DFT results

We ran r2SCAN+U+rVV10 and PBEsol+U on Se8V3W (#8) and found that its wavenumber of the most intense infrared band is 277 1/cm, its intensity of the strongest IR band is 17.4 km/mol, its total IR intensity is 69.9 km/mol and its largest ωLO among the polar modes is 352 1/cm.

When Cr5O12 (#60) is calculated with r2SCAN+U and HSE06, the wavenumber of the most intense infrared band is 884 1/cm, the intensity of the strongest IR band is 1789 km/mol, the total IR intensity is 15627 km/mol and the largest ωLO among the polar modes is 1106 1/cm.

We ran r2SCAN on MgS (#160) and found that its wavenumber of the most intense infrared band is 338 1/cm, its intensity of the strongest IR band is 402 km/mol, its total IR intensity is 762 km/mol and its largest ωLO among the polar modes is 434 1/cm. As measured, MgS (NaCl type, Fm-3m) has a zone-centre LO phonon of 430 cm⁻¹.

When Bi2NbRh2Y (#31) is calculated with r2SCAN, the wavenumber of the most intense infrared band is 195 1/cm, the intensity of the strongest IR band is 347 km/mol, the total IR intensity is 1792 km/mol and the largest ωLO among the polar modes is 248 1/cm.

When K2C4O2S2·2H2O (P21/c) is calculated with r2SCAN+rVV10 and r2SCAN, the wavenumber of the most intense infrared band is 1589 1/cm, the intensity of the strongest IR band is 2358 km/mol, the total IR intensity is 10134 km/mol and the largest ωLO among the polar modes is 3665 1/cm.

We ran r2SCAN+rVV10 and r2SCAN on CsS4SiTb (#19) and found that its wavenumber of the most intense infrared band is 501 1/cm, its intensity of the strongest IR band is 402 km/mol, its total IR intensity is 2156 km/mol and its largest ωLO among the polar modes is 588 1/cm.

We ran r2SCAN+rVV10 and r2SCAN on Sr5N2S2 (C2/m) and found that its wavenumber of the most intense infrared band is 325 1/cm, its intensity of the strongest IR band is 1442 km/mol, its total IR intensity is 5921 km/mol and its largest ωLO among the polar modes is 430 1/cm.

We ran r2SCAN+rVV10 and HSE06 on GdS2Tl (#166) and found that its wavenumber of the most intense infrared band is 176 1/cm, its intensity of the strongest IR band is 1287 km/mol, its total IR intensity is 1939 km/mol and its largest ωLO among the polar modes is 286 1/cm.